With SCAN+rVV10, we obtain for K2HfTaO6 (space group P4/mmm) (P4/mmm order with 33% unlike pairs) (remark: doubtful: it includes the strain energy of another functional's geometry) an energy relative to the Fm-3m order of 20.59 meV/atom. Calculations on ZrBa2GeO6 (space group P4/mmm, no. 123) (P4/mmm order with 33% unlike pairs) with HSE06 yield an energy relative to the Fm-3m order of 50.78 meV/atom.